DFT results

Within GGA-PBE, NiPd [P-3m1] (remark: another spin order may be lower) is found to have a total spin moment of 0.98 μB per formula unit.
Al₃Au₂Pd₃Ni [I4mm] was studied in r²SCAN, where its magnetic moment per formula unit equals 0.00 μB.
Bi₃Se₄ [R-3m] was studied in vdW-DF-cx, where its net magnetic moment equals 0.00 μB/formula unit.
Within r²SCAN, Ir₃NiTi₄ [I4/mmm] is found to have a net moment per formula unit of 0.00 μB.
Within r²SCAN, PtPd₃Ir₄Th₄ [Pmmm] is found to have a total magnetic moment per formula unit of 0.00 μB.
CoLaGe₃ [I4mm] was studied in optB86b-vdW, where its total magnetic moment equals 0.00 μB/formula unit.
Within r²SCAN, Pd₃YBa [Immm] is found to have a net magnetic moment of 0.00 μB per formula unit.
Within r²SCAN, ScAgTe₂ [P-42₁m] is found to have a net magnetic moment of 0.00 μB/formula unit.
Within GGA-PBEsol, Mn₂MgSiO₆ [R3] (remark: not the ground state) is found to have a total spin moment per formula unit of 7.99 μB.
VNaK₂O₄ [I-4] was studied in r²SCAN, where its net magnetisation equals 0.00 μB per formula unit.
Within r²SCAN, C15 Ni₂Zr is found to have a magnetic moment of 0.00 μB/formula unit.
Nb₂ZrC₃ [Immm] was studied in r²SCAN, where its total magnetic moment equals 0.00 μB/formula unit.